Computed values

Crystal; Symmetry; Theory; Result
tetragonal RaPd2P4; No. 139; DFT (r2SCAN); cell volume V (Z = 2) 285.5 Å³
tetragonal TaVS5; No. 107; PET-OMAD-S (machine-learned potential); "cell volume V 430.7 Å³; number of formula units Z 2"
tetragonal MgCu3; No. 139; EAM (force field); "cell volume V 118.4 Å³; number of atoms in the cell 8; volume per atom 14.80 Å³"
LuInAl2O6; P-3m1; r2SCAN+rVV10; cell volume V (Z = 1) 110.0 Å³